DFT (r2SCAN) predicts that PrZn5 (space group P6/mmm) has a Pr 5d orbital occupancy per atom of 3.1, a Pr 5d-band center vs. E<sub>F</sub> (occupied states) of -2.14 eV, a Zn 3d orbital occupancy per atom of 10 and a Zn 3d-band center vs. E<sub>F</sub> (occupied states) of -7.65 eV.
DFT (r2SCAN) gives Sc6SnSe5 (space group C2/m) a Se 4p orbital occupancy per atom of 4.8 and a Se 4p-band center vs. E<sub>F</sub> (occupied states) of -5.15 eV.
DFT (r2SCAN) predicts that monoclinic Gd<sub>2</sub>TiO<sub>5</sub> (space group P2<sub>1</sub>/c, no. 14) has a Gd 5d orbital occupancy per atom of 1.2, a centroid of the occupied Gd 5d PDOS (E<sub>VBM</sub> = 0) of -2.24 eV, a Gd 4f orbital occupancy per atom of 7.1, a centroid of the occupied Gd 4f PDOS (E<sub>VBM</sub> = 0) of -1.91 eV, a Ti 3d orbital occupancy per atom of 2.1 and a centroid of the occupied Ti 3d PDOS (E<sub>VBM</sub> = 0) of -2.46 eV.
DFT (r2SCAN) predicts that Tutton salt K<sub>2</sub>Mg(SeO<sub>4</sub>)<sub>2</sub>·6H<sub>2</sub>O has a K 3p orbital occupancy per atom of 6.0, a centroid of the occupied K 3p PDOS (E<sub>VBM</sub> = 0) of -10.65 eV, a H 1s orbital occupancy per atom of 0.4, a centroid of the occupied H 1s PDOS (E<sub>VBM</sub> = 0) of -6.26 eV, a Se 4p orbital occupancy per atom of 1.4 and a centroid of the occupied Se 4p PDOS (E<sub>VBM</sub> = 0) of -4.63 eV.
r²SCAN+rVV10 predicts that C14H14BrNO5 (space group P21) has a N 2p orbital occupancy per atom of 1.9, a centroid of the occupied N 2p PDOS (E<sub>VBM</sub> = 0) of -7.70 eV, a Br 4p orbital occupancy per atom of 5.0 and a centroid of the occupied Br 4p PDOS (E<sub>VBM</sub> = 0) of -2.03 eV.
DFT (r2SCAN) predicts that tetragonal YPd<sub>2</sub>Ga<sub>2</sub> (space group I4/mmm, no. 139) has a Ga 4p orbital occupancy per atom of 2.2 and a Ga 4p-band center vs. E<sub>F</sub> (occupied states) of -3.39 eV.
DFT (r2SCAN) predicts that tetragonal Ca<sub>2</sub>TiPt<sub>7</sub>P<sub>3</sub> (space group I-4m2, no. 119) has a Ti 3d orbital occupancy per atom of 2.7, a Ti 3d-band center vs. E<sub>F</sub> (occupied states) of -3.41 eV, a Pt 5d orbital occupancy per atom of 8.9, a Pt 5d-band center vs. E<sub>F</sub> (occupied states) of -4.20 eV, a P 3p orbital occupancy per atom of 3.9 and a P 3p-band center vs. E<sub>F</sub> (occupied states) of -5.00 eV.
r²SCAN+rVV10 gives orthorhombic Mg(N<sub>3</sub>)<sub>2</sub>·6H<sub>2</sub>O (space group Fmmm, no. 69) an O 2p orbital occupancy per atom of 5.1, a centroid of the occupied O 2p PDOS (E<sub>VBM</sub> = 0) of -4.17 eV, a N 2p orbital occupancy per atom of 3.2, a centroid of the occupied N 2p PDOS (E<sub>VBM</sub> = 0) of -3.99 eV, a H 1s orbital occupancy per atom of 0.4 and a centroid of the occupied H 1s PDOS (E<sub>VBM</sub> = 0) of -7.50 eV.
r²SCAN+rVV10 gives Rb4AuOBr (space group I4mm) a Rb 4p orbital occupancy per atom of 6.0, a centroid of the occupied Rb 4p PDOS (E<sub>VBM</sub> = 0) of -11.82 eV, an Au 5d orbital occupancy per atom of 10, a centroid of the occupied Au 5d PDOS (E<sub>VBM</sub> = 0) of -3.62 eV, an O 2p orbital occupancy per atom of 5.4 and a centroid of the occupied O 2p PDOS (E<sub>VBM</sub> = 0) of -0.62 eV.
r²SCAN+U predicts that triclinic Fe<sub>5</sub>Sb(PO<sub>4</sub>)<sub>6</sub> (space group P1, no. 1) has a P 3p orbital occupancy per atom of 1.0, a centroid of the occupied P 3p PDOS (E<sub>VBM</sub> = 0) of -6.41 eV, an O 2p orbital occupancy per atom of 5.1 and a centroid of the occupied O 2p PDOS (E<sub>VBM</sub> = 0) of -4.23 eV.
DFT (r2SCAN) predicts that UZr4N5 (space group I4/m) has a N 2p orbital occupancy per atom of 4.0 and a N 2p-band center vs. E<sub>F</sub> (occupied states) of -5.05 eV.
r²SCAN+rVV10 gives monoclinic PaSnBr<sub>6</sub> (space group C2/m, no. 12) a Pa 6d orbital occupancy per atom of 2.2, a Pa 5f orbital occupancy per atom of 1.8, a centroid of the occupied Pa 5f PDOS (E<sub>VBM</sub> = 0) of -1.23 eV, a Sn 5s orbital occupancy per atom of 1.9, a centroid of the occupied Sn 5s PDOS (E<sub>VBM</sub> = 0) of -6.14 eV and a Sn 5p orbital occupancy per atom of 1.4.